According to r2SCAN+U, CaGeVO5 (C2/c) has a volume of 11.8 Å³ per atom.

At the r2SCAN+rVV10 level, V(110) on ZrO2-ended BaZrO3(001) (cubic perovskite structure) (remark: this method failed a lab check: a work of adhesion's change between two substrates) shows a work of separation of 1.91 J/m², a work of adhesion (at most twice the metal's surface energy) of 1.91 J/m² and a contact angle of 110 degrees.

At the strained cells' levels (r2SCAN, without spin-orbit coupling) level, BaP8 (P-1) shows a holes' deformation potential of 0.8 eV.

At the DFT-r2SCAN level, Li on Zn's site next to Li on Zn's site in zinc-blende ZnSe (F-43m) shows a binding energy (positive if they attract) (Li_Zn(-1) + Li_Zn(-1) → Li_Zn–Li_Zn(-2)) of -0.41 eV.

According to DFT-r2SCAN, Ni3RhSi2 (Pmc21) has an interband ε2 (0.5 eV) of 34, an interband ε2 (0.75 eV) of 34, an interband ε2 (1 eV) of 34, an interband ε2 (1.25 eV) of 30, an interband ε2 (1.5 eV) of 28 and an interband ε2 (2 eV) of 19.

According to PBEsol+D3(BJ), Ga2AlBP3Sb (P3m1) (+1.5% equibiaxial strain in (0001)) has a theoretical band gap of 0.00 eV.

According to r2SCAN+rVV10, RbSe3S (P-1) has a mean Bader basin volume (Rb) of 28.4 Å³, a mean Bader basin volume (Se) of 33.0 Å³ and a mean Bader basin volume (S) of 30.3 Å³.

According to MACE-MPA-0 (machine-learned potential), AlB2-type ZrB2 (P6/mmm) (+0.5% biaxial strain in the (10-10) plane) (remark: without LO-TO splitting) has a highest zone-center phonon of 718 cm⁻¹.

According to DFT-r2SCAN, Y2SbO2 (I4/mmm) has a theoretical band gap with spin-orbit coupling of 0.00 eV.

According to MACE-MPA-0 (machine-learned potential), AgInSb (Fmmm) has a formation energy of 0.04 eV per atom.

At the r2SCAN+rVV10 level, the hexagonal Cr2AlC(0001)/cubic HfO2(111) interface (remark: this method failed a lab check: work of separation) shows a work of separation of 2.11 J/m².

At the DFT-HSE06 level, Co2CrV3(PO4)6 (P1) shows a theoretical band gap of 1.50 eV.